Simulation summary

We ran r2SCAN meta-GGA on Zn₃Al₂ (space group No. 166) and found that its d_NN(Zn–Zn) is 2.65 angstrom and its distance between the nearest zinc and aluminum atoms is 2.71 angstrom. When Y₅ScAl₆ (space group No. 71) is calculated with r2SCAN meta-GGA, the distance between the nearest scandium and aluminum atoms is 2.97 angstrom and the distance between the nearest yttrium and aluminum atoms is 3.04 angstrom. We ran r2SCAN+rVV10 on GeIBr (space group No. 156) and found that its distance between the nearest germanium and bromine atoms is 2.84 angstrom and its distance between the nearest germanium and iodine atoms is 2.98 angstrom. When ErSi (erbium monosilicide) (space group No. 63) is calculated with r2SCAN meta-GGA, the d_NN(Si–Si) is 2.48 angstrom and the distance between the nearest erbium and silicon atoms is 2.91 angstrom. When Ca₃La₂Pt₄ (space group No. 14) is calculated with r2SCAN meta-GGA, the d_NN(Pt–Pt) is 2.76 angstrom, the distance between the nearest calcium and platinum atoms is 2.92 angstrom and the distance between the nearest lanthanum and platinum atoms is 3.00 angstrom. When BaSrSb (space group No. 129) is calculated with r2SCAN+rVV10, the distance between the nearest strontium and antimony atoms is 3.50 angstrom and the distance between the nearest barium and antimony atoms is 3.63 angstrom. When Cs₃NaMo₂O₈ (space group No. 164) is calculated with r2SCAN meta-GGA, the distance between the nearest molybdenum and oxygen atoms is 1.75 angstrom, the distance between the nearest sodium and oxygen atoms is 2.53 angstrom and the distance between the nearest cesium and oxygen atoms is 2.91 angstrom. When Rh₂MoGa (space group No. 123) is calculated with r2SCAN meta-GGA, the distance between the nearest rhodium and gallium atoms is 2.59 angstrom and the distance between the nearest rhodium and molybdenum atoms is 2.73 angstrom. When K₃Bi₃USe₈ (space group No. 166) is calculated with r2SCAN+rVV10, the distance between the nearest uranium and selenium atoms is 2.86 angstrom, the distance between the nearest bismuth and selenium atoms is 2.94 angstrom and the distance between the nearest potassium and selenium atoms is 3.28 angstrom. When Y₃PdSi₃ (space group No. 12) is calculated with r2SCAN meta-GGA, the d_NN(Si–Si) is 2.45 angstrom, the distance between the nearest palladium and silicon atoms is 2.50 angstrom and the distance between the nearest yttrium and silicon atoms is 2.95 angstrom. When TlGaP₄O₁₂ (space group No. 12) is calculated with r2SCAN meta-GGA, the distance between the nearest phosphorus and oxygen atoms is 1.47 angstrom, the distance between the nearest gallium and oxygen atoms is 1.92 angstrom and the distance between the nearest thallium and oxygen atoms is 2.81 angstrom. When Ba₂Zn₄In₃Ge (space group No. 115) is calculated with r2SCAN meta-GGA, the distance between the nearest zinc and germanium atoms is 2.75 angstrom, the distance between the nearest zinc and indium atoms is 2.75 angstrom and the distance between the nearest barium and zinc atoms is 3.56 angstrom. We ran r2SCAN+rVV10 on C₁₃H₁₃BrN₂O₃ (space group No. 2) and found that its distance between the nearest hydrogen and nitrogen atoms is 1.02 angstrom, its distance between the nearest carbon and hydrogen atoms is 1.08 angstrom, its distance between the nearest carbon and oxygen atoms is 1.22 angstrom, its distance between the nearest carbon and nitrogen atoms is 1.33 angstrom, its d_NN(C–C) is 1.39 angstrom and its distance between the nearest carbon and bromine atoms is 1.91 angstrom. We ran r2SCAN+rVV10 on Cs₂Zn₃SnAs₄ (space group No. 21) and found that its distance between the nearest zinc and arsenic atoms is 2.57 angstrom, its distance between the nearest tin and arsenic atoms is 2.64 angstrom and its distance between the nearest cesium and arsenic atoms is 3.70 angstrom. When Fe₂AlGe (space group No. 123) is calculated with r2SCAN meta-GGA, the distance between the nearest iron and germanium atoms is 2.48 angstrom and the distance between the nearest iron and aluminum atoms is 2.55 angstrom. When C₁₆H₁₈ClNO (space group No. 2) is calculated with r2SCAN+rVV10, the distance between the nearest carbon and hydrogen atoms is 1.08 angstrom, the distance between the nearest carbon and oxygen atoms is 1.21 angstrom, the d_NN(C–C) is 1.37 angstrom, the distance between the nearest carbon and nitrogen atoms is 1.38 angstrom and the distance between the nearest carbon and chlorine atoms is 1.75 angstrom. When Na₂ZnCoF₆ (space group No. 14) is calculated with r2SCAN+U, the distance between the nearest zinc and fluorine atoms is 2.02 angstrom, the distance between the nearest cobalt and fluorine atoms is 2.04 angstrom and the distance between the nearest sodium and fluorine atoms is 2.27 angstrom. We ran r2SCAN meta-GGA on Hf₄CoSi (space group No. 97) and found that its distance between the nearest cobalt and silicon atoms is 2.67 angstrom and its distance between the nearest hafnium and cobalt atoms is 2.75 angstrom. We ran r2SCAN meta-GGA on Ca₂Fe₃Al₉ (space group No. 15) and found that its distance between the nearest iron and aluminum atoms is 2.54 angstrom and its distance between the nearest calcium and aluminum atoms is 3.04 angstrom. When AlPSe3S (space group P1) is calculated with r2SCAN+rVV10, the distance between the nearest phosphorus and sulfur atoms is 2.06 angstrom, the distance between the nearest phosphorus and selenium atoms is 2.21 angstrom and the distance between the nearest aluminum and sulfur atoms is 2.28 angstrom. When LaYAsTe (space group No. 160) is calculated with r2SCAN+rVV10, the distance between the nearest yttrium and arsenic atoms is 2.89 angstrom, the distance between the nearest lanthanum and arsenic atoms is 3.02 angstrom and the distance between the nearest yttrium and tellurium atoms is 3.13 angstrom. We ran r2SCAN meta-GGA on RhSbP (space group No. 14) and found that its distance between the nearest rhodium and phosphorus atoms is 2.34 angstrom and its distance between the nearest antimony and phosphorus atoms is 2.56 angstrom. When C₁₅H₂₀Cl₂NRh (space group No. 11) is calculated with r2SCAN+rVV10, the distance between the nearest hydrogen and carbon atoms is 1.08 angstrom, the distance between the nearest nitrogen and carbon atoms is 1.34 angstrom, the d_NN(C–C) is 1.39 angstrom, the distance between the nearest nitrogen and rhodium atoms is 2.11 angstrom and the distance between the nearest rhodium and chlorine atoms is 2.43 angstrom. We ran r2SCAN meta-GGA on Na6GaAs3 (space group P-1) and found that its distance between the nearest gallium and arsenic atoms is 2.42 angstrom and its distance between the nearest sodium and arsenic atoms is 2.94 angstrom. We ran r2SCAN meta-GGA on CsLiNbF6 (space group P312) and found that its distance between the nearest niobium and fluorine atoms is 1.99 angstrom, its distance between the nearest lithium and fluorine atoms is 2.03 angstrom and its distance between the nearest cesium and fluorine atoms is 3.00 angstrom. We ran r2SCAN meta-GGA on GdIn (space group No. 123) and found that its distance between the nearest gadolinium and indium atoms is 3.33 angstrom. We ran r2SCAN meta-GGA on Ba₈Ag₂In₃ (space group No. 65) and found that its distance between the nearest barium and indium atoms is 3.60 angstrom and its distance between the nearest barium and silver atoms is 3.61 angstrom. We ran r2SCAN meta-GGA on CaZn₂Ge₂ (space group No. 129) and found that its distance between the nearest zinc and germanium atoms is 2.41 angstrom and its distance between the nearest calcium and germanium atoms is 3.23 angstrom. When Zr2FeSi2 (space group Immm) is calculated with r2SCAN meta-GGA, the distance between the nearest iron and silicon atoms is 2.36 angstrom and the distance between the nearest zirconium and silicon atoms is 2.78 angstrom. When Ca₂ZrPt₄Ga₃ (space group No. 115) is calculated with r2SCAN meta-GGA, the distance between the nearest platinum and gallium atoms is 2.48 angstrom, the distance between the nearest zirconium and platinum atoms is 2.68 angstrom and the distance between the nearest calcium and gallium atoms is 3.17 angstrom. When Rb₂PbU₃O₁₂ (space group No. 166) is calculated with r2SCAN meta-GGA, the distance between the nearest uranium and oxygen atoms is 2.00 angstrom, the distance between the nearest lead and oxygen atoms is 2.16 angstrom and the distance between the nearest rubidium and oxygen atoms is 3.43 angstrom. We ran r2SCAN meta-GGA on Rh₄Zn₂InGa (space group No. 123) and found that its distance between the nearest rhodium and gallium atoms is 2.59 angstrom, its distance between the nearest rhodium and zinc atoms is 2.59 angstrom and its distance between the nearest rhodium and indium atoms is 2.68 angstrom.